First-principles data

FeCu2 (space group P21/m), +1.5% shear strain between [100] and [010]
functional: EAM (force field)
remark: not the ground state
elastic strain energy: 0.535 meV per atom
tangential stress: 0.961 GPa